Calculated properties

Formula & Symmetry & Case & Theory & Volume V from the PBE functional revised for solids (PBEsol) [Å^3/atom] & Formation energy calculated with the PBEsol functional [eV atom⁻¹] \\
\hline
Ca3Ga4Rh4 & #217 & compare: mixture & DFT-PBEsol & 19.62 & -0.657 \\